[PBEsol] VTaMoRu in P4mm: lowest optical phonon at the zone centre (negative if imaginary) = 126.6 cm⁻¹, resistivity from phonons at 300 K (in the basal plane) = 12.59 μΩ cm, resistivity from phonons at 300 K (along c) = 13.59 μΩ cm, electron-phonon coupling constant λ = 0.269, electrons' mean free path at 300 K = 14.31 nm
[PBEsol] Sr2Au3Ga in Pmm2: lowest optical phonon at the zone centre (negative if imaginary) = 50.78 cm⁻¹
[r2SCAN] KNa2POS3 in Cm, biaxial ε_∥ = +3%, (001) plane: lowest optical phonon at the zone centre (negative if imaginary) = 59.52 cm⁻¹, mean electronic relative permittivity = 3.223, long-wavelength refractive index (mean over directions) = 1.795
[PBEsol] SrGeF in R-3m: lowest optical phonon at the zone centre (negative if imaginary) = 89.46 cm⁻¹